DFT results

Within DFT (PBEsol), NpAl3 (Pm-3m) is found to have a unit cell volume (4 atoms) of 74.37 Å³ and a volume per atom of 18.59 Å³.
InAlAsP (Pmm2) was studied in DFT (PBEsol), where its unit cell volume equals 95.95 Å³ and its number of atoms in the cell equals 4.
Within DFT (PBEsol), YGa3 (I4/mmm) is found to have a unit cell volume (Z = 8) of 609.4 Å³ and a volume per atom of 19.04 Å³.
trigonal CdMg₅SSe₅ (P31m) was studied in SevenNet-0 (machine-learned potential), where its unit cell volume equals 321.6 Å³, its number of atoms in the cell equals 12 and its volume per atom equals 26.80 Å³.